DFT results

| Crystal | Space group | Method | Result |
|---|---|---|---|
| Y3HfZr2N6 | C2/m, #12 | r2SCAN | Y 4d partial density of states at the Fermi level per eV per Y atom 0.30; Hf 5d partial density of states at the Fermi level per eV per Hf atom 0.31; Zr 4d partial density of states at the Fermi level per eV per Zr atom 0.51; N 2p partial density of states at the Fermi level per eV per N atom 0.082 |
| MgPt12In3 | P4/mmm | r2SCAN | Pt 5d partial density of states at the Fermi level per eV per Pt atom 0.90; In 5s partial density of states at the Fermi level per eV per In atom 0.16; In 5p partial density of states at the Fermi level per eV per In atom 0.10 |
| PuOs4P12 | Im-3, #204 | r2SCAN | Pu 6d partial density of states at the Fermi level per eV per Pu atom 0.027; Pu 5f partial density of states at the Fermi level per eV per Pu atom 1.62; Os 5d partial density of states at the Fermi level per eV per Os atom 0.088; P 3p partial density of states at the Fermi level per eV per P atom 0.042 |
| CrPt8Ga2 | C2/m, #12 | r2SCAN | Cr 3d partial density of states at the Fermi level per eV per Cr atom 0.74; Pt 5d partial density of states at the Fermi level per eV per Pt atom 0.73; Ga 4s partial density of states at the Fermi level per eV per Ga atom 0.077; Ga 4p partial density of states at the Fermi level per eV per Ga atom 0.19 |
| Ca3CuAg | P2_1/m, #11 | r2SCAN | Ca 3d partial density of states at the Fermi level per eV per Ca atom 0.54; Cu 3d partial density of states at the Fermi level per eV per Cu atom 0.058; Ag 4d partial density of states at the Fermi level per eV per Ag atom 0.025 |
| Sr3In3Ga2 | Cmcm | r2SCAN | Sr 4d partial density of states at the Fermi level per eV per Sr atom 0.24; In 5s partial density of states at the Fermi level per eV per In atom 0.028; In 5p partial density of states at the Fermi level per eV per In atom 0.25; Ga 4s partial density of states at the Fermi level per eV per Ga atom 0.019; Ga 4p partial density of states at the Fermi level per eV per Ga atom 0.18 |
| SbAs2P | P4mm, #99 | r2SCAN | Sb 5s partial density of states at the Fermi level per eV per Sb atom 0.018; Sb 5p partial density of states at the Fermi level per eV per Sb atom 0.069; As 4s partial density of states at the Fermi level per eV per As atom 0.014; As 4p partial density of states at the Fermi level per eV per As atom 0.088; P 3p partial density of states at the Fermi level per eV per P atom 0.075 |
| Fe3Ti(PO4)6 | R3, #146 | r²SCAN+U | Fe 3d partial density of states at the Fermi level per eV per Fe atom 0.036; Ti 3d partial density of states at the Fermi level per eV per Ti atom 0.031; P 3p partial density of states at the Fermi level per eV per P atom 0.005; O 2p partial density of states at the Fermi level per eV per O atom 0.34 |
| Sc2Nb2C3 | C2/m, #12 | r2SCAN | Sc 3d partial density of states at the Fermi level per eV per Sc atom 0.42; Nb 4d partial density of states at the Fermi level per eV per Nb atom 0.46; C 2p partial density of states at the Fermi level per eV per C atom 0.12 |
| La3Ru2Sn7 | Cmmm, #65 | r2SCAN | La 5d partial density of states at the Fermi level per eV per La atom 0.57; La 4f partial density of states at the Fermi level per eV per La atom 0.12; Ru 4d partial density of states at the Fermi level per eV per Ru atom 0.84; Sn 5s partial density of states at the Fermi level per eV per Sn atom 0.058; Sn 5p partial density of states at the Fermi level per eV per Sn atom 0.32 |
| Te3Se | Cmmm, #65 | r²SCAN+rVV10 | Te 5s partial density of states at the Fermi level per eV per Te atom 0.035; Te 5p partial density of states at the Fermi level per eV per Te atom 0.51; Se 4p partial density of states at the Fermi level per eV per Se atom 0.58 |
| Cu3GaSe4 | I-42m, #121 | r2SCAN | Cu 3d partial density of states at the Fermi level per eV per Cu atom 0.70; Ga 4s partial density of states at the Fermi level per eV per Ga atom 0.015; Ga 4p partial density of states at the Fermi level per eV per Ga atom 0.065; Se 4p partial density of states at the Fermi level per eV per Se atom 0.81 |
| Hg2USe2 | C2/m, #12 | r²SCAN+rVV10 | Hg 5d partial density of states at the Fermi level per eV per Hg atom 0.005; U 6d partial density of states at the Fermi level per eV per U atom 0.19; U 5f partial density of states at the Fermi level per eV per U atom 1.16; Se 4p partial density of states at the Fermi level per eV per Se atom 0.098 |
| Mg4SnBi | C2/m, #12 | r2SCAN | Sn 5s partial density of states at the Fermi level per eV per Sn atom 0.035; Sn 5p partial density of states at the Fermi level per eV per Sn atom 0.13; Bi 6s partial density of states at the Fermi level per eV per Bi atom 0.058; Bi 6p partial density of states at the Fermi level per eV per Bi atom 0.12 |
| Ti2TaGe6 | C222 | r2SCAN | Ti 3d partial density of states at the Fermi level per eV per Ti atom 0.71; Ta 5d partial density of states at the Fermi level per eV per Ta atom 0.48; Ge 4s partial density of states at the Fermi level per eV per Ge atom 0.017; Ge 4p partial density of states at the Fermi level per eV per Ge atom 0.12 |
| ordered Ba0.5Sr0.5GaSi | P-3m1, #164 | r2SCAN | Ba 5d partial density of states at the Fermi level per eV per Ba atom 0.66; Sr 4d partial density of states at the Fermi level per eV per Sr atom 0.51; Ga 4s partial density of states at the Fermi level per eV per Ga atom 0.021; Ga 4p partial density of states at the Fermi level per eV per Ga atom 0.27; Si 3p partial density of states at the Fermi level per eV per Si atom 0.15 |
| Sc5CoAg2 | Pbam, #55 | r2SCAN | Sc 3d partial density of states at the Fermi level per eV per Sc atom 0.89; Co 3d partial density of states at the Fermi level per eV per Co atom 0.35; Ag 4d partial density of states at the Fermi level per eV per Ag atom 0.074 |